First-principles data

VP₅O₁₅ (P2₁/m) was studied in HSE, where its calculated layer band gap equals 2.51 eV. Within r2SCAN+rVV10, C₈H₈Cu₃I₃N₆S (P1̄) is found to have a calculated layer band gap of 2.14 eV, a calculated layer least direct gap of 2.16 eV and a calculated layer band gap with spin-orbit coupling of 2.07 eV. PdSO₄ (Cc) was studied in HSE, where its calculated layer band gap equals 3.11 eV. Within r2SCAN+rVV10, Li2TcBr6 (R-3) is found to have a calculated layer band gap of 2.00 eV and a calculated layer least direct gap of 2.02 eV.